Crystal  Space group  Functional  Cell volume (Z = 1) [Å³]  Volume per atom [Å³]
trigonal TaCoMo  P3m1, no. 156  GGA-PBE  45.53  15.18